Computed values

Q: What does r²SCAN give for the La-Pt-Cu-Zn compound La2Pt4CuZn3 (space group P-4m2, No. 115)?
A: The reflectance (450 nm) is 51 %, the reflectance (550 nm) is 49 %, the reflectance (633 nm) is 56 % and the reflectance (650 nm) is 58 %.

Task: estimate the r²SCAN result for InMo6S8 (indium molybdenum sulfide) (space group R-3, No. 148).
Answer: reflectance (450 nm) 41 %, reflectance (550 nm) 41 %, reflectance (633 nm) 43 % and reflectance (650 nm) 46 %

Task: estimate the r²SCAN result for TiCuGeAs (space group P4/nmm, No. 129).
Answer: reflectance (450 nm) 51 %, reflectance (550 nm) 50 %, reflectance (633 nm) 49 % and reflectance (650 nm) 50 %

Task: estimate the r²SCAN result for Ni2PtSi4 (nickel platinum silicide) (space group R-3m, No. 166).
Answer: reflectance (450 nm) 43 %, reflectance (550 nm) 44 %, reflectance (633 nm) 50 % and reflectance (650 nm) 51 %